DFT results

Within r2SCAN+D3(BJ)-ATM, LaNa$_{2}$SbTe$_{3}$S (Pm) is found to have a volume of the conventional unit cell (Z = 1) of 246.3 Å³. Within r2SCAN meta-GGA, Fr$_{2}$HfB$_{2}$O$_{6}$ (R$\bar{3}$m) is found to have a volume of the conventional unit cell (hexagonal axes) of 604.2 Å³ and a number of atoms in the cell of 33. Within r2SCAN meta-GGA, PrHg3Te (Cmcm) is found to have a cell volume V (40 atoms) of 1126 Å³. Within HSE06 hybrid DFT, strontium tetraborate (P2$_{1}$2$_{1}$2) is found to have a cell volume of 200.2 Å³ and a number of formula units Z of 2. Re$_{2}$Sc (P6$_{3}$/mmc) was studied in DFT (PBE), where its unit-cell volume (12 atoms) equals 208.3 Å³. PtPd3Ni4 (I4/mmm) was studied in rMS-RPBEl, where its unit cell volume equals 206.1 Å³ and its number of atoms in the cell equals 16. In$_{4}$CuAu (P4/mmm) was studied in BEEF-vdW, where its volume of the conventional unit cell (6 atoms) equals 146.7 Å³. Ba1 In1 Lu1 O4 (Pnma) was studied in r2SCAN+rVV10, where its unit-cell volume equals 401.5 Å³, its number of atoms in the cell equals 28 and its volume per atom equals 14.34 Å³. Within rigid-ion Morse (force field), ZnMg$_{2}$O$_{3}$ (C2/m) is found to have a cell volume of 224.8 Å³, a number of atoms in the cell of 24 and a volume per atom of 9.367 Å³. Within PET-MAD-S 1.6 (machine-learned potential), Cu$_{2}$MgS$_{2}$Se (I$\bar{4}$m2) is found to have a unit cell volume of 239.5 Å³, a number of formula units Z of 2 and a volume per atom of 19.96 Å³. Within PET-OMAD-S (machine-learned potential), Al$_{3}$RhPt$_{2}$ (P4/mmm) is found to have a volume of the unit cell of 83.36 Å³ and a number of atoms in the cell of 6. Mo$_{3}$TaS$_{8}$ (Pmm2) was studied in PBE+D3(BJ), where its unit cell volume (12 atoms) equals 210.8 Å³ and its volume per atom equals 17.57 Å³. GeS2 (I-42d) was studied in rSCAN, where its conventional cell volume equals 287.7 Å³ and its number of formula units Z equals 4. Within r2SCAN meta-GGA, double half-Heusler InNi$_{2}$Ti$_{2}$Sb is found to have a cell volume (Z = 4) of 411.5 Å³ and a volume per atom of 17.15 Å³. Within r2SCAN+rVV10, MnCaSiCO$_{6}$ (R3) is found to have a unit-cell volume (hexagonal axes, Z = 3) of 355.3 Å³. Ga$_{2}$PSb (Cm) was studied in PET-OMAD-S (machine-learned potential), where its volume of the conventional unit cell equals 382.0 Å³ and its number of atoms in the cell equals 16. Within DFT-LDA, Y$_{2}$Si$_{2}$Se$_{7}$ (C2/m) is found to have a conventional cell volume (22 atoms) of 585.0 Å³. AlCo$_{2}$Na$_{3}$O$_{6}$ (P$\bar{3}$m1) was studied in r2SCAN+U, where its unit cell volume (Z = 1) equals 112.0 Å³. ZnBaGeSi$_{2}$ (I$\bar{4}$m2) was studied in PET-MAD-S 1.6 (machine-learned potential), where its unit-cell volume (Z = 2) equals 210.3 Å³. Within DFT (PBEsol), ZnRh$_{2}$Ca$_{2}$ (Immm) is found to have a unit cell volume (Z = 2) of 196.1 Å³. Ta$_{2}$PdS$_{4}$Se$_{2}$ (C2/m) was studied in rev-vdW-DF2, where its volume of the unit cell equals 363.5 Å³, its number of formula units Z equals 2 and its volume per atom equals 20.20 Å³. Zr$_{2}$NiO$_{5}$ (P$\bar{1}$) was studied in r2SCAN+U, where its unit-cell volume (64 atoms) equals 721.9 Å³ and its volume per atom equals 11.28 Å³. Within DFT (PBEsol), HgK$_{2}$Se$_{2}$ (I4/mmm) is found to have a conventional cell volume (Z = 2) of 371.2 Å³. Within r2SCAN meta-GGA, K2LiInMo3O12 (P21) is found to have a conventional cell volume of 632.3 Å³, a number of formula units Z of 2 and a volume per atom of 16.64 Å³. FeCoBa$_{4}$N$_{4}$ (P4/mmm) was studied in r2SCAN meta-GGA, where its unit-cell volume equals 281.7 Å³, its number of formula units Z equals 1 and its volume per atom equals 28.17 Å³. xenotime erbium orthophosphate was studied in revPBE, where its unit cell volume equals 294.5 Å³ and its number of formula units Z equals 4. V$_{2}$SnCGe$_{2}$ (P3m1) was studied in rev-vdW-DF2, where its volume of the unit cell (Z = 1) equals 102.6 Å³ and its volume per atom equals 17.10 Å³. TaNbMo2Co12 (P-6m2) was studied in DFT (PBE), where its volume of the conventional unit cell equals 187.8 Å³, its number of formula units Z equals 1 and its volume per atom equals 11.74 Å³. MgZnHg4Te6 (Cm) was studied in DFT (PBEsol), where its volume of the unit cell equals 796.2 Å³ and its number of formula units Z equals 2. antifluorite disodium selenide was studied in PET-OMAD-S (machine-learned potential), where its unit cell volume (12 atoms) equals 312.0 Å³. Zr2YSe4 (P2/m) was studied in GFN1-xTB (tight binding) (remark: doubtful: it relaxed to a cell whose proportions differ from the given one's by over 8%), where its cell volume (7 atoms) equals 182.3 Å³ and its volume per atom equals 26.05 Å³. Within r2SCAN meta-GGA, Tb5Ge3C (P63/mcm) is found to have a unit-cell volume of 409.5 Å³ and a number of atoms in the cell of 18.